Calculated properties

Formula  Space group  Functional  Formation energy [eV/atom]
Lu$_{2}$Zn$_{2}$O$_{5}$  P6$_{3}$/mmc  r²SCAN  -2.71
NbVO$_{4}$  Pmn2$_{1}$  HSE  -2.67
Zn$_{2}$Ti$_{3}$O$_{8}$  P3m1  HSE  -2.57
KNaMo$_{2}$O$_{6}$  P4/mmm  r²SCAN  -2.21